Calculated properties

Q: What does GGA-PBEsol give for PbCdSe2 (space group P63mc)?
A: The cell volume V (Z = 2) is 235.3 Å³.

Task: estimate the MACE-MPA-0 (machine-learned potential) result for MgCdZn2O4 (space group R3m).
Answer: unit cell volume (hexagonal axes) 322.0 Å³ and number of formula units Z 3

Task: estimate the HSE result for Cu3CaTe4 (space group P-43m).
Answer: cell volume V (Z = 1) 208.4 Å³

Q: What does r²SCAN give for SbInF6 (space group R-3)?
A: The volume of the conventional unit cell (hexagonal axes, Z = 3) is 383.6 Å³ and the volume per atom is 15.98 Å³.

Task: estimate the GGA-PBEsol result for MgZnNa4Si2Se8 (space group Amm2).
Answer: unit cell volume 849.4 Å³ and number of formula units Z 2

Task: estimate the r²SCAN result for Mg2VMoO6 (space group P21/c).
Answer: cell volume (20 atoms) 201.4 Å³ and volume per atom 10.07 Å³

Q: What does GGA-PBEsol give for VAu (space group P4/mmm) (remark: not the ground state; doubtful)?
A: The volume of the unit cell (Z = 1) is 30.12 Å³ and the volume per atom is 15.06 Å³.

Q: What does r2SCAN+rVV10 give for β-PbF2?
A: The conventional cell volume is 204.6 Å³ and the number of atoms in the cell is 12.